r²SCAN+rVV10 gives cubic Al(100)/cubic RbF(100) (remark: this method failed a lab check: work of separation) an ideal work of separation (W_sep) of 0.210 J/m2.

DFT (r2SCAN) predicts that orthorhombic ScZr₃Pt₂ (Pmc2₁) has an absorption cross section per particle volume (C_abs/V) for a small sphere immersed in water, 400 to 700 nm of 14 μm²/μm³ and an absorption cross section per particle volume (C_abs/V) for a small sphere immersed in water, 700 to 1350 nm of 4.8 μm²/μm³.

r²SCAN shifted to the HSE06 gap gives orthorhombic MgCrVS₄ (Imma) a theoretical absorption onset relative to the band gap of 0.00 eV, an E_onset (direct absorption, α = 10/μm) of 1.77 eV, a direct absorption coefficient at 589 nm of 21 per μm and a theoretical maximum power conversion efficiency of a 0.5 μm thick solar cell from direct absorption of 28.2 %.

DFT (r2SCAN) predicts that cubic LiEu₂(CN₂)I₃ (Fd-3m) (at 300 kelvin) has a median free path ℓ of the phonons that carry heat of 9.6 nm, a κ-weighted median phonon speed of 1.6 km s⁻¹ and a median phonon scattering time for heat-carrying modes of 6.4 ps.

r²SCAN+rVV10 gives cubic Ca₃LaBi₃ (P2₁3) a minimum calcium–bismuth bond distance d_min of 3.21 Å and a minimum lanthanum–bismuth bond distance d_min of 3.24 Å.

DFT (r2SCAN) gives NaZnPOS3 (P1) an electron band mass of 0.97 m_0.

DFT (r2SCAN) predicts that normal spinel magnesium aluminium oxide (at 600 kelvin) has a median free path ℓ of the phonons that carry heat of 27 nm, a κ-weighted median phonon speed of 5.6 km s⁻¹ and a median phonon scattering time for heat-carrying modes of 4.5 ps.

DFT (r2SCAN) predicts that MgZnTe2 (Pmc21) has a theoretical band gap Eg of 2.17 eV.

HSE12s predicts that a tellurium-for-titanium substitution in tetragonal titanium disulphide (I4₁/amd) (site fraction 1/8) has a theoretical largest eigenvalue gap in the neighborhood of the Fermi level of 0.243 eV and a theoretical electronic gap between occupied and empty levels of 0.243 eV. Measurements on undoped TiS2 (P-3m1) find a band gap of 0.2 eV (approximate, degenerate semiconductor).

optPBE-vdW predicts that tetragonal CoNi₂Cu₂Al₅ (P4mm) has a magnetization M of 0.05 μ_B/atom.

DFT (r2SCAN) gives Z-phase TaCrN ((100) plane strained biaxially by +1%) a softest optical mode frequency at q = 0 (negative if unstable) of 109.5 1/cm.

r²SCAN+rVV10 gives monoclinic Cs₃ScU₂Te₆ (C2/m) a scandium site moment of 0.06 μB and a uranium site moment of 2.81 μB.

DFT (r2SCAN) gives monoclinic Na₂ZnIn₃ (Cm) a calculated density of 4.98 g/cc, a decomposition energy ΔEd (compound minus competing phases) of 39 meV/atom, an E_coh per atom of 1.98 eV atom⁻¹ and a density of states at the Fermi level of 0.35 per eV per atom.

r²SCAN+rVV10 and r²SCAN predicts that tetragonal MgInGaTe₄ (I-4) has an elastic stiffness constant C11 of 43.2 GPa, an elastic stiffness constant C12 of 23.2 GPa, an elastic stiffness constant C13 of 23.8 GPa, an elastic stiffness constant C33 of 43.3 GPa, an elastic stiffness constant C44 of 22.7 GPa and an elastic stiffness constant C66 of 23.1 GPa.

r²SCAN+U predicts that orthorhombic Bi₂MoSbO₈ (Cmmm) has a ΔHf of -1.56 eV atom⁻¹.

r²SCAN+rVV10 gives tetragonal Cs₂Ag₂TiS₄ (P4₂/mcm) an rms vibrational amplitude of cesium along a single axis at T = 298 K of 0.141 Å, an rms vibrational amplitude of silver along a single axis at T = 298 K of 0.152 Å, an rms vibrational amplitude of titanium along a single axis at T = 298 K of 0.097 Å and an rms vibrational amplitude of sulfur along a single axis at T = 298 K of 0.121 Å.

r²SCAN+rVV10 predicts that rhombohedral RbK₂AsBr₆ (R3) has a ΔHf of -1.34 eV atom⁻¹.

HSE06 + SOC gives n-type conduction in sillenite bismuth silicon oxide a (S²σ/τ)_max at T = 300 K of 6.5 ×10¹⁰ W/(m K² s), a (S²σ/τ)_max at T = 600 K of 13 ×10¹⁰ W/(m K² s) and a (S²σ/τ)_max at T = 900 K of 18 ×10¹⁰ W/(m K² s).

r²SCAN+U predicts that spinel cobalt rhodium oxide (at 600 kelvin) has a median free path ℓ of the phonons that carry heat of 75 nm, a κ-weighted median phonon speed of 3.2 km s⁻¹ and a median phonon scattering time for heat-carrying modes of 18 ps.

r²SCAN+rVV10 gives cubic CdS(100)/tetragonal AlInP₂(001) [zincblende (100)], coincidence cell 4 a minimum distance across the interface of 2.37 Å.

r²SCAN+rVV10 predicts that monoclinic TeSe₂ (C2) has an elastic stiffness constant C46 of -11.9 GPa.

hybrid DFT (HSE06) predicts that BaSbS2F (P-1) has a theoretical band gap of the monolayer of 2.80 eV.

hybrid DFT (HSE06) gives a carbon interstitial in rock-salt magnesium monoxide a ZPL energy for electron capture by the +1 charge state of 3.65 eV, a relaxation energy E_rel (electron capture, initial charge +1) of 1.73 eV, a luminescence peak if a centre of charge +1 captures an electron radiatively of 1.93 eV and an emission linewidth at 300 K for electron capture by the +1 charge state of 1.07 eV.

r²SCAN+rVV10 with HSE06 band edges gives a vacancy on the cadmium sublattice in monoclinic Mg₂CdSe₃ (Cc) a charge-state transition level (-1/-2) referenced to the VBM of 1.81 eV and a charge-state transition level (-1/-2) under the CBM of 1.07 eV.